Crystal  Symmetry  Theory  Remark  Total magnetic moment [μB/formula unit]
MoNbN₂  P-6m2  r2SCAN meta-GGA  -  0.00
Au2RuBr6  R-3  optB88-vdW  another spin order may be lower  0.58